Simulation summary

According to DFT (r2SCAN), Zn6VO4(PO4)3 [P1] has a unit cell volume (Z = 1) of 336.4 Å³. At the PET-OMat-S (machine-learned potential) level, tetragonal AgAuPtY [I4̄m2] shows a cell volume V (Z = 2) of 152.6 Å³. According to hybrid DFT (HSE06), Rb2FCl [R-3m] has a unit cell volume (hexagonal axes, Z = 3) of 351.8 Å³. At the DFT (r2SCAN) level, Na2Mg3Pb2 [Ibam] shows a cell volume (Z = 4) of 733.0 Å³. At the r2SCAN+rVV10 level, rhombohedral Al₅Mo [R3̄c] shows a cell volume V (hexagonal axes) of 543.3 Å³ and a number of atoms in the cell of 36. According to r2SCAN+rVV10, tetragonal HgAg₂GeS₄ [I4̄2m] has a cell volume V of 364.3 Å³, a number of atoms in the cell of 16 and a volume per atom of 22.77 Å³. At the vdW-DF-cx level, cubic Laves phase Ni₂Ca shows a unit cell volume of 351.8 Å³, a number of atoms in the cell of 24 and a volume per atom of 14.66 Å³. According to hybrid DFT (HSE06), monoclinic Li₂BaSiTe₃Se [Cm] has a volume of the unit cell of 480.2 Å³ and a number of atoms in the cell of 16. According to DFT (PBEsol), Cs2Pb2Cl3Br3 [P4mm] has a conventional cell volume (10 atoms) of 380.5 Å³. At the hybrid DFT (HSE06) level, hexagonal GaCu₆Ge [P6̄m2] shows a unit cell volume (8 atoms) of 101.3 Å³. At the DFT (r2SCAN) level, tetragonal Ga₃NiYGe [I4mm] shows a unit cell volume (24 atoms) of 416.2 Å³ and a volume per atom of 17.34 Å³. At the r2SCAN+rVV10 level, hexagonal Be₄NiLa [P6̄m2] shows a unit cell volume of 78.84 Å³ and a number of formula units Z of 1.